DFT results

Q: What does r²SCAN give for the 121Sb Mössbauer spectrum of Ni2Hf4SbP in Pm, monoclinic?
A: The δ(Sb) relative to InSb is 2.40 mm/s, the nuclear quadrupole coupling constant of antimony is -1.33 mm/s, the Vzz(Sb) is 3.03 ×10²¹ V/m² and the electric field gradient asymmetry η at the antimony nucleus is 0.10.